First-principles data

[r2SCAN] trigonal CsAgGeF6 (#149): volume of the conventional unit cell (Z = 1) = 180.4 Å³, volume per atom = 20.04 Å³
[PET-OMat-S (machine-learned potential)] monoclinic ordered Hg0.25Cd0.75Te (#8): volume of the conventional unit cell = 584.5 Å³, number of atoms in the cell = 16, volume per atom = 36.53 Å³
[PET-MAD-S 1.6+D3(BJ) (machine-learned potential)] TaNbP2 (Pc): volume of the conventional unit cell = 124.6 Å³, number of formula units Z = 2
[r²SCAN+rVV10] orthorhombic indium monoantimonide (#58): volume of the conventional unit cell = 268.8 Å³, number of atoms in the cell = 8